Computed values

DFT (r2SCAN) gives SnRh4Hf2Mg [R-3m] a 5d-projected local density of states at the Fermi level per eV per hafnium atom of 0.44, a 4d-projected local density of states at the Fermi level per eV per rhodium atom of 0.75, a 5s-projected local density of states at the Fermi level per eV per tin atom of 0.017 and a 5p-projected local density of states at the Fermi level per eV per tin atom of 0.53.
DFT (r2SCAN) predicts that Zr2Mn2Si2C [C2/m] has a 4d-projected local density of states at the Fermi level per eV per zirconium atom of 0.48, a 3d-projected local density of states at the Fermi level per eV per manganese atom of 0.82, a 3p-projected local density of states at the Fermi level per eV per silicon atom of 0.11 and a 2p-projected local density of states at the Fermi level per eV per carbon atom of 0.12.
DFT (r2SCAN) gives AlPtRh6 [C2/m] a 4d-projected local density of states at the Fermi level per eV per rhodium atom of 1.22, a 5d-projected local density of states at the Fermi level per eV per platinum atom of 1.13 and a 3p-projected local density of states at the Fermi level per eV per aluminum atom of 0.12.
DFT (r2SCAN) predicts that Ta2WB2 [P4/mbm] has a 5d-projected local density of states at the Fermi level per eV per tantalum atom of 0.19, a 5d-projected local density of states at the Fermi level per eV per tungsten atom of 0.38 and a 2p-projected local density of states at the Fermi level per eV per boron atom of 0.063.
DFT (r2SCAN) predicts that Mg2Ag2Ga [C2/m] has a 4d-projected local density of states at the Fermi level per eV per silver atom of 0.042, a 4s-projected local density of states at the Fermi level per eV per gallium atom of 0.066 and a 4p-projected local density of states at the Fermi level per eV per gallium atom of 0.54.
DFT (r2SCAN) gives Pd4Mg8Ca [I4/mmm] a 3d-projected local density of states at the Fermi level per eV per calcium atom of 0.67 and a 4d-projected local density of states at the Fermi level per eV per palladium atom of 0.12.
DFT (r2SCAN) gives Al8YSr3 [R3m] a 4d-projected local density of states at the Fermi level per eV per strontium atom of 0.41, a 4d-projected local density of states at the Fermi level per eV per yttrium atom of 0.71 and a 3p-projected local density of states at the Fermi level per eV per aluminum atom of 0.29.
DFT (r2SCAN) predicts that Pb3Pt2RhLaCa2 [Amm2] has a 3d-projected local density of states at the Fermi level per eV per calcium atom of 0.45, a 5d-projected local density of states at the Fermi level per eV per lanthanum atom of 0.74, a 4f-projected local density of states at the Fermi level per eV per lanthanum atom of 0.11, a 4d-projected local density of states at the Fermi level per eV per rhodium atom of 0.59, a 5d-projected local density of states at the Fermi level per eV per platinum atom of 0.20 and a 6s-projected local density of states at the Fermi level per eV per lead atom of 0.024.
DFT (r2SCAN) gives Hf3ZnN2 [P6_3/mmc] a 3d-projected local density of states at the Fermi level per eV per zinc atom of 0.032, a 5d-projected local density of states at the Fermi level per eV per hafnium atom of 0.87 and a 2p-projected local density of states at the Fermi level per eV per nitrogen atom of 0.15.
DFT (r2SCAN) gives InCoLa3 [C2/m] a 5d-projected local density of states at the Fermi level per eV per lanthanum atom of 0.73, a 4f-projected local density of states at the Fermi level per eV per lanthanum atom of 0.086, a 3d-projected local density of states at the Fermi level per eV per cobalt atom of 0.34, a 5s-projected local density of states at the Fermi level per eV per indium atom of 0.039 and a 5p-projected local density of states at the Fermi level per eV per indium atom of 0.48.
DFT (r2SCAN) predicts that Al2Y4O [I4/mmm] has a 4d-projected local density of states at the Fermi level per eV per yttrium atom of 0.40, a 3p-projected local density of states at the Fermi level per eV per aluminum atom of 0.26 and a 2p-projected local density of states at the Fermi level per eV per oxygen atom of 0.019.
DFT (r2SCAN) predicts that CuPtLaCa [Amm2] has a 3d-projected local density of states at the Fermi level per eV per calcium atom of 0.46, a 5d-projected local density of states at the Fermi level per eV per lanthanum atom of 1.13, a 4f-projected local density of states at the Fermi level per eV per lanthanum atom of 0.11, a 5d-projected local density of states at the Fermi level per eV per platinum atom of 0.13 and a 3d-projected local density of states at the Fermi level per eV per copper atom of 0.064.
DFT (r2SCAN) gives AgRhSc6 [I4/mmm] a 3d-projected local density of states at the Fermi level per eV per scandium atom of 0.61, a 4d-projected local density of states at the Fermi level per eV per rhodium atom of 0.14 and a 4d-projected local density of states at the Fermi level per eV per silver atom of 0.072.
DFT (r2SCAN) predicts that GaMn3N [Pm-3m] has a 3d-projected local density of states at the Fermi level per eV per manganese atom of 0.64, a 4s-projected local density of states at the Fermi level per eV per gallium atom of 0.044, a 4p-projected local density of states at the Fermi level per eV per gallium atom of 0.38 and a 2p-projected local density of states at the Fermi level per eV per nitrogen atom of 0.087.
DFT (r2SCAN) predicts that Zn4NiLa5 [P4/mmm] has a 5d-projected local density of states at the Fermi level per eV per lanthanum atom of 1.17, a 4f-projected local density of states at the Fermi level per eV per lanthanum atom of 0.12, a 3d-projected local density of states at the Fermi level per eV per nickel atom of 0.44 and a 3d-projected local density of states at the Fermi level per eV per zinc atom of 0.018.
DFT (r2SCAN) gives Pt6PdCo2 [C2/m] a 3d-projected local density of states at the Fermi level per eV per cobalt atom of 0.92, a 4d-projected local density of states at the Fermi level per eV per palladium atom of 0.78 and a 5d-projected local density of states at the Fermi level per eV per platinum atom of 0.79.
r²SCAN+rVV10 gives Bi5InSr2 [I4/mmm] a 4d-projected local density of states at the Fermi level per eV per strontium atom of 0.31, a 5s-projected local density of states at the Fermi level per eV per indium atom of 0.23, a 5p-projected local density of states at the Fermi level per eV per indium atom of 0.29, a 6s-projected local density of states at the Fermi level per eV per bismuth atom of 0.045 and a 6p-projected local density of states at the Fermi level per eV per bismuth atom of 0.61.
DFT (r2SCAN) gives PdNi8 [I4/mmm] a 3d-projected local density of states at the Fermi level per eV per nickel atom of 1.18 and a 4d-projected local density of states at the Fermi level per eV per palladium atom of 0.45.
r²SCAN+rVV10 predicts that K4P3 [Cmcm] has a 3p-projected local density of states at the Fermi level per eV per phosphorus atom of 0.57.
DFT (r2SCAN) predicts that YThPd2 [Amm2] has a 4d-projected local density of states at the Fermi level per eV per yttrium atom of 0.99, a 6d-projected local density of states at the Fermi level per eV per thorium atom of 1.18, a 5f-projected local density of states at the Fermi level per eV per thorium atom of 0.39 and a 4d-projected local density of states at the Fermi level per eV per palladium atom of 0.11.
DFT (r2SCAN) predicts that Ir2CoMo [Ama2] has a 4d-projected local density of states at the Fermi level per eV per molybdenum atom of 0.63, a 3d-projected local density of states at the Fermi level per eV per cobalt atom of 0.52 and a 5d-projected local density of states at the Fermi level per eV per iridium atom of 0.36.
r²SCAN+rVV10 gives Sn2Bi2Te5 [P-3m1] a 6s-projected local density of states at the Fermi level per eV per bismuth atom of 0.001, a 6p-projected local density of states at the Fermi level per eV per bismuth atom of 0.11, a 5s-projected local density of states at the Fermi level per eV per tin atom of 0.006, a 5p-projected local density of states at the Fermi level per eV per tin atom of 0.013, a 5s-projected local density of states at the Fermi level per eV per tellurium atom of 0.005 and a 5p-projected local density of states at the Fermi level per eV per tellurium atom of 0.021.
DFT (r2SCAN) gives Li2Ga [Cmcm] a 4s-projected local density of states at the Fermi level per eV per gallium atom of 0.028 and a 4p-projected local density of states at the Fermi level per eV per gallium atom of 0.49.
DFT (r2SCAN) predicts that Mg5In2Al [I4/mmm] has a 5s-projected local density of states at the Fermi level per eV per indium atom of 0.096, a 5p-projected local density of states at the Fermi level per eV per indium atom of 0.41 and a 3p-projected local density of states at the Fermi level per eV per aluminum atom of 0.54.
DFT (r2SCAN) gives SnZnIrNi [F-43m] a 3d-projected local density of states at the Fermi level per eV per nickel atom of 0.84, a 5d-projected local density of states at the Fermi level per eV per iridium atom of 0.74, a 3d-projected local density of states at the Fermi level per eV per zinc atom of 0.010, a 5s-projected local density of states at the Fermi level per eV per tin atom of 0.049 and a 5p-projected local density of states at the Fermi level per eV per tin atom of 0.37.
DFT (r2SCAN) predicts that Pd9VSb2 [P4/mmm] has a 3d-projected local density of states at the Fermi level per eV per vanadium atom of 1.83, a 4d-projected local density of states at the Fermi level per eV per palladium atom of 0.40, a 5s-projected local density of states at the Fermi level per eV per antimony atom of 0.036 and a 5p-projected local density of states at the Fermi level per eV per antimony atom of 0.76.
DFT (r2SCAN) predicts that Sn2LiSeS3 [R-3m] has a 5s-projected local density of states at the Fermi level per eV per tin atom of 0.42, a 5p-projected local density of states at the Fermi level per eV per tin atom of 0.020, a 4p-projected local density of states at the Fermi level per eV per selenium atom of 0.16 and a 3p-projected local density of states at the Fermi level per eV per sulfur atom of 0.42.
DFT (r2SCAN) gives MoV5Sb2 [P-4m2] a 3d-projected local density of states at the Fermi level per eV per vanadium atom of 0.66, a 4d-projected local density of states at the Fermi level per eV per molybdenum atom of 0.34, a 5s-projected local density of states at the Fermi level per eV per antimony atom of 0.005 and a 5p-projected local density of states at the Fermi level per eV per antimony atom of 0.038.
DFT (r2SCAN) gives AlAgZr [Pnma] a 4d-projected local density of states at the Fermi level per eV per zirconium atom of 0.69, a 4d-projected local density of states at the Fermi level per eV per silver atom of 0.063 and a 3p-projected local density of states at the Fermi level per eV per aluminum atom of 0.20.
DFT (r2SCAN) gives PtPdSr4 [I4_1/amd] a 4d-projected local density of states at the Fermi level per eV per strontium atom of 0.13, a 4d-projected local density of states at the Fermi level per eV per palladium atom of 0.017 and a 5d-projected local density of states at the Fermi level per eV per platinum atom of 0.022.
DFT (r2SCAN) gives FeMg14Y [Amm2] a 4d-projected local density of states at the Fermi level per eV per yttrium atom of 1.60 and a 3d-projected local density of states at the Fermi level per eV per iron atom of 0.85.
r²SCAN+rVV10 predicts that SnY4Te3 [Cmmm] has a 4d-projected local density of states at the Fermi level per eV per yttrium atom of 0.59, a 5s-projected local density of states at the Fermi level per eV per tin atom of 0.004, a 5p-projected local density of states at the Fermi level per eV per tin atom of 0.11, a 5s-projected local density of states at the Fermi level per eV per tellurium atom of 0.004 and a 5p-projected local density of states at the Fermi level per eV per tellurium atom of 0.068.